Co<sub>4</sub>Pt<sub>5</sub> in I4/mmm was studied in r²SCAN, where its electric field gradient V<sub>zz</sub> at Co equals -2.13 ×10²¹ V/m², its asymmetry parameter of the electric field gradient at Co equals 0.69, its magnitude of e²qQ/h at the Co site equals 21.6 MHz and its highest nuclear quadrupole resonance frequency of cobalt equals 4.40 MHz.
Rb<sub>2</sub>K<sub>2</sub>HgAs<sub>2</sub> in R-3m was studied in r²SCAN+rVV10, where its electric field gradient V<sub>zz</sub> at Rb equals 6.99 ×10²¹ V/m², its asymmetry parameter of the electric field gradient at Rb equals 0.00, its magnitude of e²qQ/h at the Rb site equals 22.6 MHz, its highest nuclear quadrupole resonance frequency of rubidium equals 11.3 MHz, its electric field gradient V<sub>zz</sub> at K equals 0.41 ×10²¹ V/m² and its asymmetry parameter of the electric field gradient at K equals 0.00.